Computed values

B3N2P (No. 44) ((100) biaxial strain, ε = +2.4%) was studied in SOGGA11, where its volume per atom equals 7.8 Å³/atom.